Computed values

monoclinic RhPdP3Se (space group Pc) was studied in DFT (r2SCAN), where its enthalpy of formation equals -0.59 eV/atom.